Calculated properties

Crystal & Space group & Method & Calculated cell absorber E$_{g}$ [eV] \\
\hline
InZnAgSe$_{3}$ & Cm, no. 8 & HSE06, with r2SCAN's spin-orbit correction & 0.94 \\